Calculated properties

Task: estimate the r2SCAN result for orthorhombic AuBiPd [Cmcm, No. 63].
Answer: bare intraband plasma frequency ħω_p 4.85 eV, minimum unscreened plasma energy over polarizations 4.60 eV, lowest plasmon energy ħω_pl 10.79 eV, plasmonic quality factor −ε1/ε2 at 633 nm 0.27, absorptance averaged over the solar spectrum in the opaque limit 34 % and T_vis of a 10 nm film 16 %

Task: estimate the r2SCAN result for hexagonal Ge2Ni3Sc [P6_3/mmc, No. 194].
Answer: mass density 7.52 g/cm3, energy above the convex hull of competing phases 52 meV atom⁻¹, cohesion energy 4.81 eV/atom and N(EF) 0.60 per eV per atom

Q: What does r2SCAN+rVV10 give for tetragonal BaBi2Cu2 [I4/mmm, No. 139]?
A: The mass density is 8.74 g/cm3, the energy above the convex hull of competing phases is 146 meV atom⁻¹, the cohesion energy is 3.46 eV/atom and the N(EF) is 0.40 per eV per atom.

Q: What does r2SCAN give for tetragonal AsFeZr [I4/mmm, No. 139]?
A: The mean imaginary dielectric constant ε₂ due to interband transitions at wavelengths of 800 to 2500 nm is 29.

Task: estimate the r2SCAN result for hexagonal Ge3LaTi [P6_3/mmc, No. 194].
Answer: average volume of lanthanum atoms by Bader partitioning 21.5 Å3, average volume of titanium atoms by Bader partitioning 11.3 Å3 and average volume of germanium atoms by Bader partitioning 23.1 Å3

Q: What does r2SCAN+U give for triclinic CuEuO7P2 [P-1, No. 2]?
A: The local magnetic moment on Eu is 6.41 μB and the local magnetic moment on Cu is -0.45 μB.

Q: What does r2SCAN+rVV10 give for Fd-3m TiW(100) [bcc (100)] on Pnnm PtO2(110) (remark: this method failed a lab check: work of separation)?
A: The work of separation (WoS) is 6.14 J/m2.

Q: What does HSE06 give for a chalcopyrite copper aluminium disulphide(102) slab (CuAlS2 termination above CuAlS2, from the bulk band edges)?
A: The valence band maximum below the vacuum level is 6.38 eV.

Task: estimate the r2SCAN result for rhombohedral CrSbSe2 [R-3m, No. 166].
Answer: reflectance dip wavelength 470 nm and reflectance at the dip 42 %

Task: estimate the r2SCAN result for NiAs-type IrSn.
Answer: incompressibility 173 GPa

Q: What does r2SCAN0 give for CdHg3ZnSe5 [Imm2] (at 2 GPa)?
A: The theoretical direct band gap is 1.413 eV.

Task: estimate the r2SCAN+rVV10 with HSE06 band edges result for vanadium at the cadmium position in tetragonal ordered CdTe0.5Se0.5 [P-4m2, No. 115] (in the growth limit that most favours this defect) (remark: further charges may be stable).
Answer: energy of defect formation with the Fermi level at the gap centre 0.96 eV